Computed values

According to DFT (r2SCAN), Ti4InC2Bi (P-6m2) has a ΔE_hull of 49 meV per atom, a cohesive energy (E_coh) of 5.52 eV/atom, a density of states at the Fermi level of 0.39 per eV per atom, a bare linear specific-heat coefficient γb of 7.28 mJ/(mol K²), a density ρ of 7.24 g cm⁻³ and an energy of formation including the spin-orbit interaction of -0.676 eV/atom.
According to DFT (r2SCAN), W7Mn (R-3m, #166) has a ΔE_hull of 82 meV per atom, a cohesive energy (E_coh) of 7.29 eV/atom, a density of states at the Fermi level of 0.48 per eV per atom, a bare linear specific-heat coefficient γb of 9.12 mJ/(mol K²), a density ρ of 17.88 g cm⁻³ and an energy of formation including the spin-orbit interaction of 0.086 eV/atom.
According to r2SCAN, harmonic, Zr2GeTe (P63/mmc) has an upper bound over lower bound of the lowest forbidden phonon frequency range (DFT-r2SCAN, 1 if there is none) of 1.14, a zero-point energy (ZPE) calculated with r2SCAN of 30.0 meV per atom and a harmonic vibrational entropy at 298 K from r2SCAN of 135.6 J/(mol K).
According to r2SCAN+rVV10, amorphous hafnium aluminum lanthanum silicon oxide (Al/(Hf+Al+La+Si) = 0.44, La/(Hf+Al+La+Si) = 0.05, Si/(Hf+Al+La+Si) = 0.05) (remark: a learned potential made the glass) has a S_vib at T = 300 K of 2.08 k_B per atom and a ZPE of 78.3 meV per atom.
According to PBEsol+DMFT, ReNiB2 (Amm2) has a Sommerfeld coefficient γ of 3.340 mJ/(mol K²).
According to PBEsol+DMFT, Zr6RuGa2 (P-62m) has a Sommerfeld coefficient γ of 23.742 mJ/(mol K²).
At the PBEsol+DMFT level, Ir2Co (C2/m, #12) shows a Sommerfeld coefficient γ of 18.822 mJ/(mol K²).
At the ab initio molecular dynamics (r2SCAN, at a learned potential's melting point) level, Zr3Zn11 (Immm, #71) shows a melting enthalpy ΔHm from first-principles molecular dynamics of 182 kJ/mol, a ΔV_fus/V_solid of 4.4 %, a volume per atom of the crystalline phase at the predicted melting temperature (DFT-MD) of 16.69 Å3/atom, a ρ_liq at the calculated Tm (AIMD) of 6.76 g cm⁻³, an average atomic diffusion coefficient in the melt at the calculated melting point (AIMD) of 0.7 10⁻⁵ cm²/s and an electronic DOS at EF of the melt from ab initio molecular dynamics at the calculated melting temperature of 0.48 per eV and atom.
According to DFT (r2SCAN), TiGeSe (P4/nmm) has a ΔE_hull of 51 meV per atom, a cohesive energy (E_coh) of 4.55 eV/atom, a density of states at the Fermi level of 0.24 per eV per atom, a bare linear specific-heat coefficient γb of 1.68 mJ/(mol K²) and a density ρ of 6.47 g cm⁻³.
At the DFT (r2SCAN) level, Zr5TiIn3 (P63/mcm, #193) shows a ΔE_hull of 21 meV per atom, a cohesive energy (E_coh) of 4.79 eV/atom, a density of states at the Fermi level of 0.83 per eV per atom, a bare linear specific-heat coefficient γb of 17.55 mJ/(mol K²) and a density ρ of 7.13 g cm⁻³.
At the DFT (r2SCAN) level, Ba3CaIr2O9 (P-3m1) shows a ΔE_hull of 2 meV per atom, a cohesive energy (E_coh) of 5.40 eV/atom, a density of states at the Fermi level of 0.16 per eV per atom, a bare linear specific-heat coefficient γb of 5.7 mJ/(mol K²), a density ρ of 7.73 g cm⁻³ and an energy of formation including the spin-orbit interaction of -2.217 eV/atom.
According to DFT (r2SCAN), ScRh5In4 (P4/mmm, #123) has a ΔE_hull of 40 meV per atom, a cohesive energy (E_coh) of 4.73 eV/atom, a density of states at the Fermi level of 0.50 per eV per atom, a bare linear specific-heat coefficient γb of 11.8 mJ/(mol K²) and a density ρ of 10.28 g cm⁻³.
According to DFT (r2SCAN), Ni6Co3S8 (Imm2, #44) has a ΔE_hull of 22 meV per atom, a cohesive energy (E_coh) of 4.32 eV/atom, a density of states at the Fermi level of 0.63 per eV per atom, a bare linear specific-heat coefficient γb of 25.2 mJ/(mol K²) and a density ρ of 5.30 g cm⁻³.
At the DFT (r2SCAN) level, LiPt7 (Fm-3m) shows a ΔE_hull of 0.0 meV per atom, a cohesive energy (E_coh) of 5.44 eV/atom, a density of states at the Fermi level of 1.09 per eV per atom, a bare linear specific-heat coefficient γb of 20.64 mJ/(mol K²), a density ρ of 19.25 g cm⁻³ and an energy of formation including the spin-orbit interaction of -0.262 eV/atom.
At the PBEsol+DMFT level, Ti2Co3Al3 (P4mm, #99) shows a Sommerfeld coefficient γ of 13.488 mJ/(mol K²).
According to DFT (r2SCAN), YScTa2Ge2 (P4mm, #99) has a ΔE_hull of 27 meV per atom, a cohesive energy (E_coh) of 5.97 eV/atom, a density of states at the Fermi level of 0.36 per eV per atom, a bare linear specific-heat coefficient γb of 5.04 mJ/(mol K²), a density ρ of 8.84 g cm⁻³ and an energy of formation including the spin-orbit interaction of -0.669 eV/atom.